First-principles data

Q: What does r2SCAN give for CaCu4As3 (space group P4/mmm, tetragonal)?
A: The states at the Fermi level per eV per atom of its element (Ca 3d) is 0.10, the states at the Fermi level per eV per atom of its element (Cu 3d) is 0.15, the states at the Fermi level per eV per atom of its element (As 4s) is 0.022 and the states at the Fermi level per eV per atom of its element (As 4p) is 0.40.

Q: What does r2SCAN give for Pd4In (space group C2/m, monoclinic)?
A: The states at the Fermi level per eV per atom of its element (Pd 4d) is 0.32, the states at the Fermi level per eV per atom of its element (In 5s) is 0.061 and the states at the Fermi level per eV per atom of its element (In 5p) is 0.26.

Q: What does r2SCAN give for SrCaPt (space group Pnma, orthorhombic)?
A: The states at the Fermi level per eV per atom of its element (Sr 4d) is 0.27, the states at the Fermi level per eV per atom of its element (Ca 3d) is 0.21 and the states at the Fermi level per eV per atom of its element (Pt 5d) is 0.060.

Q: What does r2SCAN give for Hf3Pt12Sn (space group P4/mmm, tetragonal)?
A: The states at the Fermi level per eV per atom of its element (Hf 5d) is 0.041, the states at the Fermi level per eV per atom of its element (Pt 5d) is 0.12, the states at the Fermi level per eV per atom of its element (Sn 5s) is 0.011 and the states at the Fermi level per eV per atom of its element (Sn 5p) is 0.22.

Q: What does r2SCAN give for La2Ir2CuSi3 (space group Amm2, orthorhombic)?
A: The states at the Fermi level per eV per atom of its element (La 5d) is 0.93, the states at the Fermi level per eV per atom of its element (La 4f) is 0.083, the states at the Fermi level per eV per atom of its element (Ir 5d) is 0.22, the states at the Fermi level per eV per atom of its element (Cu 3d) is 0.085 and the states at the Fermi level per eV per atom of its element (Si 3p) is 0.21.

Q: What does r2SCAN give for Y2PdGe6 (space group Amm2, orthorhombic)?
A: The states at the Fermi level per eV per atom of its element (Y 4d) is 0.33, the states at the Fermi level per eV per atom of its element (Pd 4d) is 0.10, the states at the Fermi level per eV per atom of its element (Ge 4s) is 0.027 and the states at the Fermi level per eV per atom of its element (Ge 4p) is 0.18.

Q: What does r2SCAN give for NbPt12Sn3 (space group P4/mmm, tetragonal)?
A: The states at the Fermi level per eV per atom of its element (Nb 4d) is 1.18, the states at the Fermi level per eV per atom of its element (Pt 5d) is 0.21, the states at the Fermi level per eV per atom of its element (Sn 5s) is 0.008 and the states at the Fermi level per eV per atom of its element (Sn 5p) is 0.23.

Q: What does r2SCAN give for Y4Ni3In16 (space group P4/mmm, tetragonal)?
A: The states at the Fermi level per eV per atom of its element (Y 4d) is 0.47, the states at the Fermi level per eV per atom of its element (Ni 3d) is 0.48, the states at the Fermi level per eV per atom of its element (In 5s) is 0.094 and the states at the Fermi level per eV per atom of its element (In 5p) is 0.19.

Q: What does r2SCAN give for W2RuB2 (space group Pnnm, orthorhombic)?
A: The states at the Fermi level per eV per atom of its element (W 5d) is 0.72, the states at the Fermi level per eV per atom of its element (Ru 4d) is 1.14 and the states at the Fermi level per eV per atom of its element (B 2p) is 0.10.

Task: estimate the r2SCAN+U result for Ca2NiCoO6 (space group I4/m, tetragonal).
Answer: states at the Fermi level per eV per atom of its element (Ca 3d) 0.014, states at the Fermi level per eV per atom of its element (Ni 3d) 0.14, states at the Fermi level per eV per atom of its element (Co 3d) 0.11 and states at the Fermi level per eV per atom of its element (O 2p) 0.23

Task: estimate the r2SCAN result for Li2Si (space group R-3m, rhombohedral).
Answer: states at the Fermi level per eV per atom of its element (Si 3p) 0.42

Task: estimate the r2SCAN result for Li2Lu3Ge3 (space group Cmcm, orthorhombic).
Answer: states at the Fermi level per eV per atom of its element (Lu 5d) 0.38, states at the Fermi level per eV per atom of its element (Lu 4f) 0.001, states at the Fermi level per eV per atom of its element (Ge 4s) 0.011 and states at the Fermi level per eV per atom of its element (Ge 4p) 0.19